Simulation summary

r2SCAN with independent particles and HSE06's gap, at long wavelengths run on K2O3Sn (space group Pnma, #62), gap: HSE06, wavelength: 589, thickness: 500 finished: independent-particle refractive index in the long-wavelength limit = 1.71, independent-particle birefringence Δn in the long-wavelength limit = 0.034
r2SCAN+rVV10 with independent particles and HSE06's gap, at long wavelengths run on Al6Ge4Mg6S19 (space group Pm, #6), gap: HSE06, wavelength: 589, thickness: 500 finished: independent-particle refractive index in the long-wavelength limit = 2.34, independent-particle birefringence Δn in the long-wavelength limit = 0.046
r2SCAN+rVV10 with independent particles and HSE06's gap, at long wavelengths run on Ti2O3(C2O4) (space group C2/m), gap: HSE06, wavelength: 589, thickness: 500 finished: independent-particle refractive index in the long-wavelength limit = 2.01, independent-particle birefringence Δn in the long-wavelength limit = 0.238
r2SCAN with independent particles and HSE06's gap, at long wavelengths run on FORh (space group P42/m, #84), gap: HSE06, wavelength: 589, thickness: 500 finished: independent-particle refractive index in the long-wavelength limit = 2.78, independent-particle birefringence Δn in the long-wavelength limit = 0.179
r2SCAN+rVV10 with independent particles and HSE06's gap, at long wavelengths run on Ag2Te3 (space group C2, #5), gap: HSE06, wavelength: 2000, thickness: 500 finished: independent-particle refractive index in the long-wavelength limit = 4.23, independent-particle birefringence Δn in the long-wavelength limit = 1.802
r2SCAN+rVV10 with independent particles and HSE06's gap, at long wavelengths run on WTeO5 (space group P21), gap: HSE06, wavelength: 589, thickness: 500 finished: independent-particle refractive index in the long-wavelength limit = 2.17, independent-particle birefringence Δn in the long-wavelength limit = 0.176
r2SCAN+rVV10 with independent particles and HSE06's gap, at long wavelengths run on AgLiSn2Te3 (space group R3m, #160), gap: HSE06, wavelength: 589, thickness: 500 finished: independent-particle refractive index in the long-wavelength limit = 4.51, independent-particle birefringence Δn in the long-wavelength limit = 0.363
r2SCAN with independent particles and r2SCAN's gap, at long wavelengths run on C2N2PbS2 (space group C2/c, #15), gap: own, wavelength: 589, thickness: 500 finished: independent-particle refractive index in the long-wavelength limit = 2.36, independent-particle birefringence Δn in the long-wavelength limit = 0.681